First-principles data

DFT (r2SCAN) gives Sc2FeSnSi (space group C2/m, No. 12) a stiffness coefficient c46 of -3.5 GPa.